Within r2SCAN meta-GGA, Eu2MgO6Re in P21/c is found to have a nearest neighbours (Re–O) of 1.94 Å, a nearest neighbours (Mg–O) of 2.05 Å and a nearest neighbours (Eu–O) of 2.40 Å.